Computed values

With r²SCAN+U with independent particles and r²SCAN+U's gap, we obtain for CrO6PtSb (space group P4_2nm, no. 102) a variation of the optical absorption onset with polarisation of 0.20 eV, an IPA optical dielectric constant of 6.06, an abs. coeff. (589 nm) of 1.07 per μm and a photovoltaic efficiency limit for an absorber thickness of 50 nm of 4.7 %.